Computed values

MgHgZn2O4 [I-42m] was studied in HSE06, where its calculated least direct gap equals 1.77 eV.

Co3Sn3As4 [P21/c] was studied in r²SCAN+rVV10, where its formation energy equals -0.1 eV per atom.

CsU2O6 [Imma] was studied in r²SCAN+U, where its bulk over shear modulus equals 1.71, its longitudinal sound speed equals 4.50 km/s, its transverse sound speed equals 2.58 km/s, its mean sound speed equals 2.87 km/s, its Debye temperature equals 317 K and its minimum lattice thermal conductivity equals 0.74 W/(m K).

Within r2SCAN, CuSbF7 [Imma] is found to have a bulk over shear modulus of 1.66, a longitudinal sound speed of 2.96 km/s, a transverse sound speed of 1.71 km/s, a mean sound speed of 1.90 km/s, a Debye temperature of 226 K and a minimum lattice thermal conductivity of 0.57 W/(m K).

Within r2SCAN, Ti3GeO8 [C222] (at 600 K) is found to have a frequency below which heat is carried (50%) of 89 cm-1 and a frequency below which heat is carried (90%) of 262 cm-1.

MnPt4Al3 [R-3m] was studied in r²SCAN+SOC, where its magnetic anisotropy constant equals -0.36 MJ/m³, its magnetic anisotropy energy equals -0.26 meV per magnetic atom and its spin magnetisation equals 0.45 T.

CaBiO3 [R3] was studied in r2SCAN, where its electron Frohlich coupling equals 1.56, its electron polaron binding equals 89 meV, its electron polaron mass equals 0.91 m_e, its hole Frohlich coupling equals 2.74, its hole polaron binding equals 160 meV and its hole polaron mass equals 3.7 m_e.

Ba4Hf3TiO12 [Amm2] was studied in r2SCAN, where its bulk modulus equals 158 GPa.

Mg3ZnO4 [C2/m] (at 6 GPa) was studied in r2SCAN, where its longest distance from Mg to its first shell of neighbours equals 2.085 Å and its change in volume equals -3.134 %.

Ta3FeRu2 [Cmmm] was studied in r2SCAN, where its states at Fermi level with spin-orbit coupling equals 0.48 per eV per atom and its cohesive energy with spin-orbit coupling equals 6.87 eV/atom.

Within r2SCAN, Nd3TaO7 [C2221] (remark: signs depend on the cell's orientation) is found to have a piezoelectric strain coefficient (d14) of -1.8 pC/N, a piezoelectric strain coefficient (d25) of 0.5 pC/N and a piezoelectric strain coefficient (d36) of -3.3 pC/N.

the (0001) lead metastannate surface [R-3] was studied in r²SCAN+rVV10, where its surface ionization energy equals 5.3 eV.